First-principles data

Ba3Sb2P in P-62m; r²SCAN and r²SCAN+rVV10 (remark: signs depend on the cell's orientation); r11 (ionic) 0.18 pm/V